First-principles data

- Zr2TiZn (space group P42/mmc): PBEsol volume of the conventional unit cell 148.1 Å³, number of atoms in the cell 8, volume per atom 18.52 Å³
- CsRbMnHgF6 (space group I-4m2): PBEsol unit cell volume (20 atoms) 393.2 Å³, volume per atom 19.66 Å³
- AcCd2BiO6 (space group R3): MACE-MPA-0 (machine-learned potential) unit cell volume (hexagonal axes) 476.9 Å³, number of atoms in the cell 30
- LiNCO (space group R3m): HSE06 cell volume V (hexagonal axes) 132.6 Å³, number of formula units Z 3